MgGa2SiN4(1 0 2) in I-42m (MgGa2SiN4-terminated, with MgGa2SiN4 beneath, from the bulk band edges) was studied in HSE06 hybrid DFT, where its surface ionization potential equals 6.6 eV.

spinel ZnAl2Se4(1 0 0) (terminated by half a plane of Zn, with 2 Se beneath, from the bulk band edges) was studied in r2SCAN meta-GGA, where its surface ionization potential equals 6.2 eV.

SrCaCrF7(1 0 0) in Pnma (F-terminated, with CaF4 beneath, from the bulk band edges) was studied in r2SCAN+U, where its surface ionization potential equals 6.9 eV.

Within r2SCAN meta-GGA, gamma-TaON(1 1 0) is found to have a surface ionization potential of 6.6 eV.

Within HSE06 hybrid DFT, CeNbO4(1 1 0) in C2/c (CeO-terminated, with O beneath, from the bulk band edges) is found to have a surface ionization potential of 3.7 eV.

The (100) surface of BaSm2S4 in Pnma (ending in Ba over S, from the bulk band edges) was studied in HSE06 hybrid DFT (remark: 4f levels left out), where its surface ionization potential equals 4.8 eV.

Within r2SCAN+rVV10, Be3TeS2(1 1 0) in Cmc2_1 is found to have a surface ionization potential of 6.3 eV.

Within r2SCAN+rVV10, Al4SbAs3(1 0 0) in P-43m (terminated by half a plane of Al, with SbAs beneath, from the bulk band edges) is found to have a surface ionization potential of 5.3 eV.